{"formula": "tetragonal tin lead telluride Sn4PbTe5", "sg": "#79", "xc": "PET-OMat-S (machine-learned potential)", "unit cell volume (20 atoms) [Å³]": 672.3}